First-principles data

At the DFT-PBEsol level, ZnCd2STe2 (#21) shows a unit-cell volume of 307.6 Å³ and a number of formula units Z of 2.

At the MACE-MPA-0 (machine-learned potential) level, HfZr3O4S2Te2 (#1) shows a cell volume V of 201.9 Å³ and a number of formula units Z of 1.

According to DFT-r2SCAN, MoRuSi (#62) has a cell volume (12 atoms) of 167.2 Å³.

At the DFT-r2SCAN level, Al3As2Sb (#6) shows a volume of the conventional unit cell (12 atoms) of 299.2 Å³.

At the SevenNet-l3i5 (machine-learned potential) level, NbSnAs (#129) shows a unit cell volume of 117.1 Å³, a number of formula units Z of 2 and a volume per atom of 19.51 Å³.

At the r2SCAN+rVV10 level, CuMgBr4 (#12) shows a cell volume V (12 atoms) of 301.7 Å³.

At the r2SCAN+D4 level, RbO3Br (#160) shows a cell volume V (hexagonal axes, Z = 3) of 264.4 Å³.

According to DFT-PBEsol, Al4P3As (P-4m2) has a cell volume of 168.9 Å³, a number of atoms in the cell of 8 and a volume per atom of 21.11 Å³.

According to r2SCAN+rVV10, Sn4SSe3 (Pm) (remark: doubtful: the k-mesh, or the interpolation on it, may be too coarse) has a unit-cell volume (8 atoms) of 210.5 Å³ and a volume per atom of 26.31 Å³.

At the DFT-HSE06 level, YVS4 (#88) shows a volume of the unit cell (24 atoms) of 516.4 Å³.

According to rev-vdW-DF2, Sn2Mo2SSe7 (#156) has a cell volume of 273.5 Å³ and a number of formula units Z of 1.

According to DFT-r2SCAN, La2LuInO6 (#146) has a unit cell volume (hexagonal axes, 30 atoms) of 460.2 Å³.

At the DFT-r2SCAN level, K3ScBi2 (Ibam) shows a volume of the unit cell of 1009 Å³, a number of formula units Z of 4 and a volume per atom of 42.04 Å³.

At the DFT-r2SCAN level, Ba3SnNb2O9 (P-3m1) shows a cell volume (15 atoms) of 231.9 Å³ and a volume per atom of 15.46 Å³.

According to DFT-r2SCAN, ordered Hf0.25Zr0.25Ti0.5O2 (#8) has a cell volume of 318.7 Å³, a number of atoms in the cell of 24 and a volume per atom of 13.28 Å³.

According to DFT-PBEsol, BaMnP2Se8 (#147) has a unit-cell volume of 282.2 Å³, a number of atoms in the cell of 12 and a volume per atom of 23.52 Å³.

According to DFT-r2SCAN, Lu4SnGeTe2 (I-4) has a unit cell volume of 598.8 Å³ and a number of atoms in the cell of 16.

At the r2SCAN+rVV10 level, ReOCl4 (#79) shows a unit-cell volume (12 atoms) of 277.8 Å³.

At the DFT-r2SCAN level, Ba2YVO6 (Amm2) shows a conventional cell volume of 309.8 Å³ and a number of formula units Z of 2.

At the DFT-PBEsol level, VZnCd2Ga3 (#12) shows a unit-cell volume of 243.0 Å³ and a number of atoms in the cell of 14.

At the DFT-HSE06 level, Mg2TiO4 (#12) shows a volume of the unit cell (Z = 2) of 161.4 Å³.

According to DFT-r2SCAN, Co3Se8 (#148) has a cell volume V (hexagonal axes) of 598.6 Å³ and a number of atoms in the cell of 33.

According to DFT-PBE, Y3CH2Cl2 (#156) has a unit cell volume (Z = 1) of 154.2 Å³.

According to DFT-r2SCAN, V2Pd8Sn (C2/m) has a volume of the unit cell (Z = 2) of 333.7 Å³ and a volume per atom of 15.17 Å³.